compound & space group & theory & result \\
\hline
GeVO$_3$ & #148 & r2SCAN+U & volume of the unit cell (hexagonal axes) 303.9 Å³; number of formula units Z 6 \\
Ti2Mo5Co & Pmmm & PET-OMat-S (machine-learned potential) & cell volume V (8 atoms) 121.3 Å³; volume per atom 15.16 Å³ \\
Y$_3$CuCl$_3$ & #221 & r2SCAN+rVV10 & cell volume 170.8 Å³; number of formula units Z 1 \\
CrGe$_2$ & #69 & r2SCAN & unit-cell volume (Z = 4) 163.3 Å³; volume per atom 13.61 Å³ \\
Mn$_3$RhIr$_4$ & #65 & r2SCAN & unit cell volume (Z = 2) 219.2 Å³ \\
ZrNi2Cu & I4/mmm & PBEsol & volume of the conventional unit cell 104.6 Å³; number of formula units Z 2 \\
CsTiS$_2$ & #40 & r2SCAN+rVV10 & unit cell volume (Z = 4) 555.4 Å³ \\
Ca$_6$TaSO$_7$ & #216 & PBEsol & unit-cell volume 918.7 Å³; number of formula units Z 4 \\